First-principles data

Task: estimate the HSE06 with independent particles, at long wavelengths result for Hg5CdS6 (C2) (wavelength: 193).
Answer: independent-particle refractive index n(λ → ∞) from the HSE06 band structure 2.41 and HSE06 independent-particle birefringence in the long-wavelength limit 0.223

Q: What does HSE06 with independent particles, at long wavelengths give for pyroxene-type BiGaO3 (wavelength: 589)?
A: The independent-particle refractive index n(λ → ∞) from the HSE06 band structure is 2.08 and the HSE06 independent-particle birefringence in the long-wavelength limit is 0.077.

Q: What does HSE06 with independent particles, at long wavelengths give for Li2Fe3F8 (C2/m) (wavelength: 193)?
A: The independent-particle refractive index n(λ → ∞) from the HSE06 band structure is 1.46 and the HSE06 independent-particle birefringence in the long-wavelength limit is 0.057.